Task: estimate the r2SCAN+U result for Li4MnV3(PO4)4 (Pm).
Answer: field gradient Vzz (Mn) 3.39 ×10²¹ V/m², field gradient's asymmetry (Mn) 0.24, quadrupole coupling size (Mn) 27.0 MHz and highest NQR line (Mn) 8.02 MHz